Q: What does rMS-RPBEl give for the gold indium antimonide Au2In2Sb (space group P-3m1, #164) (remark: doubtful: the k-mesh, or the interpolation on it, may be too coarse)?
A: The average DOS within approximately ±0.2 eV of the Fermi level is 0.383 states/eV per atom.

Task: estimate the r²SCAN result for the U-Co-Ga compound U4CoGa12 (space group Im-3m, #229).
Answer: average on-site harmonic force constant for uranium 190 N/m, average on-site harmonic force constant for cobalt 130 N/m and average on-site harmonic force constant for gallium 94 N/m